Simulation summary

formula, symmetry, method, result
PbFeZr2O6, P4/mmm, GGA-PBEsol, unit cell volume 137.7 Å³; number of atoms in the cell 10; volume per atom 13.77 Å³
Na3In2(PO4)3, C2/c, r²SCAN, unit cell volume (Z = 4) 960.0 Å³
ordered Mg0.2Hg0.8Te, I-4m2, GGA-PBEsol, unit cell volume 685.7 Å³; number of atoms in the cell 20
AuGa2, Fm-3m, GGA-PBE, unit cell volume 238.5 Å³; number of atoms in the cell 12; volume per atom 19.88 Å³
Ca3Ag2AsP3, Cm, BEEF-vdW, unit cell volume 403.6 Å³; number of formula units Z 2
MgCd2Se3, P3m1, WC, unit cell volume 334.2 Å³; number of formula units Z 2
Sc3Ni3Li2ZnAl3, Imm2, r²SCAN, unit cell volume 348.4 Å³; number of atoms in the cell 24; volume per atom 14.52 Å³
Rb3Na2Ni2F12, R3m, r²SCAN+U, "unit cell volume (hexagonal axes, Z = 3) 859.0 Å³"
GaAlP2, P3m1, GGA-PBE, unit cell volume 83.45 Å³; number of formula units Z 1
Li2BeF4, P-1, r²SCAN+rVV10, unit cell volume (42 atoms) 422.1 Å³
ScPtAg, I4mm, PET-OMat-S (machine-learned potential), unit cell volume (Z = 2) 108.9 Å³; volume per atom 18.15 Å³
TiV5Ga2, P4_2/mcm, r²SCAN, unit cell volume 229.8 Å³; number of atoms in the cell 16
BaSr2MgSi2O8, P-3m1, HSE, unit cell volume 183.7 Å³; number of formula units Z 1; volume per atom 13.12 Å³
spinel AgIn5S8, -, SevenNet-0 (machine-learned potential), unit cell volume (56 atoms) 1329 Å³
Se, Pbam, PBE+D3(BJ), unit cell volume (4 atoms) 87.78 Å³
Pd5Pb7, I4mm, SevenNet-l3i5 (machine-learned potential), unit cell volume 574.5 Å³; number of atoms in the cell 24